Calculated properties

formula & space group & theory & remark & total spin moment [μB/formula unit] \\
\hline
Sc2RuBiO6 & R3 & LDA (VWN) & doubtful: the smearing may have much effect on the result; another spin order may be lower & 0.97 \\